Simulation summary

Formula & Space group & Theory & Wavenumber of the lowest-lying optical phonon at the Brillouin zone centre (negative if imaginary) [cm^-1] \\
\hline
HfTiMnNi & P4mm & DFT-HSE06 & 115.4 \\